DFT results

B2 NiMn by r2SCAN+SOC -> total spin moment 4.82 μB/formula unit
RaNiO(O2) (Cmc2_1) by r2SCAN+U -> total spin moment 0.00 μB/formula unit
Sn2SiO6 (P2_12_12) by r2SCAN meta-GGA -> total spin moment 0.00 μB/formula unit
ThCoSi (I4_1md) by r2SCAN+rVV10 -> total spin moment 0.74 μB/formula unit